DFT (r2SCAN) run on PtPd5Ni6 (space group Pmm2) (remark: another spin order may be lower) finished: total magnetic moment per formula unit = 6.90 μB
DFT-PBEsol run on Nb2Fe3Ni4 (space group C2/m) (remark: another spin order may be lower) finished: total spin moment = 5.96 μB/formula unit